According to HSE, the (201) surface of Ag₃VSe₂S₂ in Cmm2 (V termination above 2 S, from the bulk band edges) has a surface ionization energy of 4.9 eV.